Simulation summary

[DFT (LDA)] Pb₃SnTe₄ [C2/m]: unit cell volume (Z = 2) = 506.9 Å³
[DFT-r2SCAN] Sc₈Se [P-62m]: unit cell volume (Z = 1) = 210.9 Å³
[DFT-r2SCAN] PbHfO3 [Pna21]: unit cell volume (20 atoms) = 282.2 Å³
[MACE-MPA-0 (machine-learned potential)] Fe₇Pt [Cmmm]: unit cell volume (16 atoms) = 200.7 Å³
[rev-vdW-DF2] BaSnF₆ [R-3]: unit cell volume (hexagonal axes, Z = 3) = 354.7 Å³
[optPBE-vdW] MgZn₃SeSTe₂ [C2]: unit cell volume (32 atoms) = 854.6 Å³
[PET-OMat-S (machine-learned potential)] Cd₂HgSe₃ [P3m1]: unit cell volume (Z = 2) = 362.4 Å³
[DFT-r2SCAN] Ta₈W₆Mo₂PtC₈N₇ [P-6m2]: unit cell volume (Z = 1) = 350.4 Å³, volume per atom = 10.95 Å³
[HSE12s] Mn₂N [P6₃/mmc]: unit cell volume = 52.39 Å³, number of formula units Z = 2
[GFN1-xTB (tight binding)] Al7P2As5 [R3m]: unit cell volume (hexagonal axes) = 904.8 Å³, number of atoms in the cell = 42
[DFT-r2SCAN] ScV2Sb [Fm-3m]: unit cell volume (16 atoms) = 286.7 Å³
[DFT (LDA)] Au₂PdIn [P3m1]: unit cell volume (Z = 1) = 68.46 Å³